Computed values

Task: estimate the r2SCAN with HSE06 band edges result for a native Se interstitial (Seᵢ) in Zn₃SeS₂ (Cc, monoclinic) (optimal growth conditions for forming the defect).
Answer: E_form at the VBM (q = +2) 1.93 eV, E_form at the VBM (q = +1) 2.21 eV, E_form at the VBM (q = 0) 2.90 eV, E_form at the VBM (q = -1) 6.11 eV and E_form at the VBM (q = -2) 8.83 eV

Q: What does r2SCAN with HSE06 band edges give for interstitial H in CaMgSe2 (R-3m) (in the growth that favours it most)?
A: The E_form at the VBM (q = +1) is 0.68 eV and the E_form at the VBM (q = -1) is 4.02 eV.

Q: What does r2SCAN with HSE06 band edges give for O vacancy in RbLuO2 (R-3m) (in the growth that favours it most) (remark: further charges may be stable)?
A: The E_form at the VBM (q = +2) is -3.63 eV, the E_form at the VBM (q = +1) is -1.13 eV and the E_form at the VBM (q = 0) is 2.82 eV.

Q: What does r2SCAN+rVV10 with HSE06 band edges give for substitutional Mg on the Li site (MgLi) in ScLiCs₂Cl₆ (R3̄m, rhombohedral) (optimal growth conditions for forming the defect) (remark: further charges may be stable)?
A: The E_form at the VBM (q = +1) is -4.28 eV and the E_form at the VBM (q = 0) is -0.10 eV.

Task: estimate the r2SCAN with HSE06 band edges result for Ba on Sr's site in BaSr2O3 (P-3m1) (in the growth that favours it most) (remark: further charges may be stable).
Answer: E_form at the VBM (q = 0) 0.32 eV

Task: estimate the r2SCAN with HSE06 band edges result for substitutional C on the O site (CO) in Ti₅Pb₅O₁₄ (P1, triclinic) (Wyckoff site 1a, (x, y, z) = (0.42, 0.78, 0.89), atomic chemical potentials minimizing the defect formation energy) (remark: further charges may be stable).
Answer: E_form at the VBM (q = 0) 3.23 eV and E_form at the VBM (q = -2) 4.38 eV

Task: estimate the r2SCAN with HSE06 band edges result for substitutional Tl on the Pb site (TlPb) in PZT 80/20 (Cm, monoclinic) (Wyckoff site 2a, (x, y, z) = (-0.0, 0, 0.8), atomic chemical potentials minimizing the defect formation energy) (remark: further charges may be stable).
Answer: E_form at the VBM (q = +1) 0.31 eV and E_form at the VBM (q = -1) 1.79 eV

Task: estimate the r2SCAN with HSE06 band edges result for substitutional N on the O site (NO) in xenotime-type scandium phosphate (optimal growth conditions for forming the defect).
Answer: E_form at the VBM (q = 0) 2.31 eV and E_form at the VBM (q = -1) 4.89 eV

Q: What does r2SCAN+rVV10 with HSE06 band edges give for substitutional N on the Se site (NSe) in Janus SnSeS (optimal growth conditions for forming the defect)?
A: The E_form at the VBM (q = 0) is 3.10 eV and the E_form at the VBM (q = -1) is 3.97 eV.

Q: What does r2SCAN+rVV10 with HSE06 band edges give for an As-site vacancy (VAs) in In₃AsSe₆ (P1̄, triclinic) (optimal growth conditions for forming the defect)?
A: The E_form at the VBM (q = +1) is 0.43 eV, the E_form at the VBM (q = 0) is 1.62 eV, the E_form at the VBM (q = -1) is 1.88 eV, the E_form at the VBM (q = -2) is 3.02 eV and the E_form at the VBM (q = -3) is 3.60 eV.

Q: What does r2SCAN with HSE06 band edges give for substitutional Y on the Ca site (YCa) in rocksalt calcium sulfide (Fm3̄m, cubic) (optimal growth conditions for forming the defect)?
A: The E_form at the VBM (q = +1) is -2.96 eV and the E_form at the VBM (q = 0) is 0.41 eV.

Task: estimate the r2SCAN+rVV10 with HSE06 band edges result for a native Se interstitial (Seᵢ) in Zn₃HgSe₄ (Pmn2₁, orthorhombic) (optimal growth conditions for forming the defect).
Answer: E_form at the VBM (q = +2) 1.44 eV, E_form at the VBM (q = +1) 1.34 eV, E_form at the VBM (q = 0) 1.69 eV and E_form at the VBM (q = -1) 4.34 eV

Task: estimate the r2SCAN+rVV10 with HSE06 band edges result for a Se-site vacancy (VSe) in Sb₃AsSe₆ (P2₁/m, monoclinic) (2e position (0.03, 0.25, 0.88), grown under conditions most conducive to this defect) (remark: further charges may be stable).
Answer: E_form at the VBM (q = +2) 0.58 eV and E_form at the VBM (q = 0) 0.83 eV

Task: estimate the r2SCAN with HSE06 band edges result for a Ga antisite on the Y site (GaY) in perovskite GaYO₃ (Pnma, orthorhombic) (optimal growth conditions for forming the defect) (remark: further charges may be stable).
Answer: E_form at the VBM (q = +1) 0.80 eV, E_form at the VBM (q = 0) 1.56 eV, E_form at the VBM (q = -1) 6.39 eV and E_form at the VBM (q = -2) 11.06 eV

Task: estimate the r2SCAN+rVV10 with HSE06 band edges result for Eu on Sb's site in ScSbTe3 (Pnma) (in the growth that favours it most) (remark: further charges may be stable).
Answer: E_form at the VBM (q = 0) 0.65 eV and E_form at the VBM (q = -1) 0.84 eV

Task: estimate the r2SCAN with HSE06 band edges result for Nd on Ca's site in Ca2PdO4 (Pbam) (in equilibrium with the phases into which the crystal would decompose) (remark: further charges may be stable).
Answer: E_form at the VBM (q = +1) -0.97 eV and E_form at the VBM (q = 0) 0.73 eV